DFT results

rVV10 gives F8 Mg1 O2 Ta1 V1 (Cm) a softest optical mode frequency at q = 0 (negative if unstable) of 42.28 cm⁻¹.
PET-OMat-S+D3(BJ) (machine-learned potential) gives Al3PAsSb (C2221) a softest optical mode frequency at q = 0 (negative if unstable) of 70.67 cm⁻¹, a lattice thermal conductivity (κxx + κyy + κzz)/3 at room temperature of 26.14 W/mK and an isotopically pure lattice thermal conductivity κ_pure at room temperature, averaged over x, y and z of 26.44 W/mK.
DFT-PBEsol gives ε1-tricopper germanide (-1.5% uniaxial strain along [001], other dimensions held) a softest optical mode frequency at q = 0 (negative if unstable) of 111.8 cm⁻¹.
DFT-r2SCAN gives As1 B2 N1 (P-4m2) (-1.6% uniaxial strain along [001]) a softest optical mode frequency at q = 0 (negative if unstable) of 320.2 cm⁻¹.
DFT-r2SCAN predicts that Cd3In3P3Se2S (Cm) (at 1 GPa) has a softest optical mode frequency at q = 0 (negative if unstable) of 42.94 cm⁻¹.
DFT-r2SCAN gives tetragonal zirconium(IV) oxide (-1% biaxial strain in the (100) plane) a softest optical mode frequency at q = 0 (negative if unstable) of 92.61 cm⁻¹, a lattice thermal conductivity (κxx + κyy + κzz)/3 at room temperature of 6.234 W/mK, a lattice thermal conductivity κ⊥ (normal to c) at room temperature of 7.029 W/mK, a lattice thermal conductivity parallel to c (300 K) of 4.643 W/mK and an isotopically pure lattice thermal conductivity κ_pure at room temperature, averaged over x, y and z of 6.259 W/mK. When unstrained ZrO2 (tetragonal, P42/nmc) is measured, the thermal conductivity is 2.5 W/(m K) (ceramic, 293 K, Y2O3-stabilised (Y-TZP)).
GFN1-xTB (tight binding) predicts that Bi4 Ge1 Te7 (P-3m1) (-3% biaxial strain in the (0001) plane, other dimensions held) has a softest optical mode frequency at q = 0 (negative if unstable) of -146.6 cm⁻¹.
DFT-r2SCAN gives Cd4Al (Immm) a softest optical mode frequency at q = 0 (negative if unstable) of 44.34 cm⁻¹.
GFN1-xTB (tight binding) gives C2 N1 V3 (Immm) (+1.5% biaxial strain in the (001) plane) a softest optical mode frequency at q = 0 (negative if unstable) of 164.5 cm⁻¹.
DFT-r2SCAN predicts that Nb6Cu3Ag (Amm2) (-2.25% biaxial strain in the (010) plane, other dimensions held) has a softest optical mode frequency at q = 0 (negative if unstable) of 54.62 cm⁻¹.
DFT-PBEsol gives vanadium(III) nitride (VN) (P-62m) (on the lattice of TiN) a softest optical mode frequency at q = 0 (negative if unstable) of 219.4 cm⁻¹.
EAM (force field) predicts that Co1 Fe1 Pt4 Ta2 (Cmmm) has a softest optical mode frequency at q = 0 (negative if unstable) of 39.26 cm⁻¹.
DFT-HSE06 predicts that ordered Al0.5Ga0.5Sb0.25As0.75 (Pmm2) (+1.5% biaxial strain in the (001) plane) has a softest optical mode frequency at q = 0 (negative if unstable) of 61.49 cm⁻¹.
DFT-PBEsol predicts that Hg4 Mg2 Se5 Te1 (P3m1) has a softest optical mode frequency at q = 0 (negative if unstable) of 14.91 cm⁻¹.
DFT-r2SCAN predicts that Ni2 Te1 (P63/mmc) has a softest optical mode frequency at q = 0 (negative if unstable) of 82.87 cm⁻¹.
rVV10 gives As1 I4 Sb3 Te4 (Cm) a softest optical mode frequency at q = 0 (negative if unstable) of 36.81 cm⁻¹.
DFT (LDA) gives ordered Ge0.75Sn0.25Te (I-42m) a softest optical mode frequency at q = 0 (negative if unstable) of -77.19 cm⁻¹.
MACE-MPA-0 (machine-learned potential) gives Mn3FePt2Ni6 (Pmm2) a softest optical mode frequency at q = 0 (negative if unstable) of 80.20 cm⁻¹.
DFT-r2SCAN predicts that Rb1 S1 Tl1 (R3m) has a softest optical mode frequency at q = 0 (negative if unstable) of 63.66 cm⁻¹, an average high-frequency dielectric constant of 5.026 and an orientationally averaged refractive index in the long-wavelength limit of 2.242.
DFT-PBEsol gives θ-Al2O3 (C2/m) (+1% biaxial strain in the (001) plane) a softest optical mode frequency at q = 0 (negative if unstable) of 186.5 cm⁻¹, an average high-frequency dielectric constant of 3.210 and an orientationally averaged refractive index in the long-wavelength limit of 1.792. In experiments on unstrained Al2O3 (phase not stated), the electronic permittivity is 3.1 and the refractive index is 1.77 (artificial alumina, 99.98% pure).
PET-MAD-S 1.6+D3(BJ) (machine-learned potential) gives trifluorophosphine sulfide (PSF3) (Pmn21) (at 0.5 GPa) a softest optical mode frequency at q = 0 (negative if unstable) of 48.65 cm⁻¹.
DFT-r2SCAN predicts that zavaritskite (bismuthyl fluoride) has a softest optical mode frequency at q = 0 (negative if unstable) of 61.57 cm⁻¹.
EAM (force field) predicts that Ta5Au3 (P4/mmm) (remark: doubtful: it relaxed to a cell whose proportions differ from the given one's by over 8%) has a softest optical mode frequency at q = 0 (negative if unstable) of 22.07 cm⁻¹.
DFT-PBEsol gives Be1 Te6 Zn5 (P3m1) a softest optical mode frequency at q = 0 (negative if unstable) of 26.98 cm⁻¹.
EAM (force field) gives Au3 Zr1 (P63/mmc) a softest optical mode frequency at q = 0 (negative if unstable) of 37.46 cm⁻¹.
r²SCAN+D3(BJ) predicts that C18H8N4O2 (P21/c) (at 2 GPa) has a softest optical mode frequency at q = 0 (negative if unstable) of 37.87 cm⁻¹.
DFT-PBEsol gives Au5 Sr1 Zn1 (I-4m2) a softest optical mode frequency at q = 0 (negative if unstable) of 29.40 cm⁻¹, a basal-plane ρe-ph at room temperature of 21.88 μΩ·cm, a phonon contribution to the c-axis resistivity at room temperature of 32.40 μΩ·cm, an EPC constant λ of 0.476 and an average distance an electron travels between collisions at room temperature of 7.298 nm.
DFT-PBEsol predicts that La1 O1 P1 Zn1 (R-3m) has a softest optical mode frequency at q = 0 (negative if unstable) of 70.04 cm⁻¹.
DFT-PBEsol gives B1 N2 Na2 Rb1 (I4/mmm) (on the lattice of KNa2BN2) a softest optical mode frequency at q = 0 (negative if unstable) of 84.76 cm⁻¹.
DFT-PBEsol gives C2 Ta1 V2 (R-3m) (on the lattice of HfV2C2) a softest optical mode frequency at q = 0 (negative if unstable) of 160.3 cm⁻¹.
SevenNet-l3i5 (machine-learned potential) gives Sn3Si7 (I-4m2) (+3% uniaxial strain along [110], other dimensions held) a softest optical mode frequency at q = 0 (negative if unstable) of 45.18 cm⁻¹.
DFT-r2SCAN predicts that Ag2 Co3 Ru3 (P3m1) (remark: not the ground state) has a softest optical mode frequency at q = 0 (negative if unstable) of 37.24 cm⁻¹.